We ran PBEsol on BaPt3 (R-3m) and found that its cell volume (hexagonal axes, 12 atoms) is 288.4 Å³ and its volume per atom is 24.04 Å³.